First-principles data

At the r2SCAN level, Ag2InGaS4 in I-4 shows a largest shear thickness coupling k2 of 6.4 %, a largest clamped film e31f of 0.40 C/m² and a largest harvesting figure of 1.9 GPa.

At the r2SCAN level, ordered Sr₀.₅Ca₁.₅Si in Pmc2₁ shows a largest shear thickness coupling k2 of 1.3 %, a largest clamped film e31f of 0.35 C/m² and a largest harvesting figure of 0.53 GPa.

According to r2SCAN+U and HSE06, ZnMnIn2O6 in R3 has a largest shear thickness coupling k2 of 7.9 %, a largest clamped film e31f of 0.93 C/m² and a largest harvesting figure of 6.8 GPa.

At the r2SCAN+U and HSE06 level, TiSc₂MnO₆ in R3 shows a largest shear thickness coupling k2 of 3.5 %, a largest clamped film e31f of 0.67 C/m² and a largest harvesting figure of 2.4 GPa.

According to r2SCAN, ordered Cd₀.₅Zn₀.₅S in P3m1 has a largest shear thickness coupling k2 of 3.8 %, a largest clamped film e31f of 0.35 C/m² and a largest harvesting figure of 1.6 GPa.

At the r2SCAN level, 57R-SiC shows a largest shear thickness coupling k2 of 0.0 %, a largest clamped film e31f of 0.02 C/m² and a largest harvesting figure of 0 GPa.

At the r2SCAN+U and HSE06 level, SnFeLaSrO₆ in Pc shows a largest shear thickness coupling k2 of 0.3 %, a largest clamped film e31f of 0.32 C/m² and a largest harvesting figure of 0.52 GPa.

According to r2SCAN, BaGe₄O₉ in P321 has a largest shear thickness coupling k2 of 0.3 %, a largest clamped film e31f of 0.17 C/m² and a largest harvesting figure of 0.3 GPa.

According to r2SCAN, CuBSeS in I212121 has a largest shear thickness coupling k2 of 0.2 %, a largest clamped film e31f of 0.19 C/m² and a largest harvesting figure of 0.4 GPa.

At the r2SCAN level, CuYSeS in P3m1 shows a largest shear thickness coupling k2 of 1.2 %, a largest clamped film e31f of 0.27 C/m² and a largest harvesting figure of 0.53 GPa.

According to r2SCAN and HSE06, MnLa₄OS₆ in P6₃mc has a largest shear thickness coupling k2 of 8.1 %, a largest clamped film e31f of 0.61 C/m² and a largest harvesting figure of 1.9 GPa.

According to r2SCAN+rVV10 and r2SCAN, MgCaBaAs₂ in Cmc2₁ has a largest shear thickness coupling k2 of 6.2 %, a largest clamped film e31f of 0.77 C/m² and a largest harvesting figure of 3.7 GPa.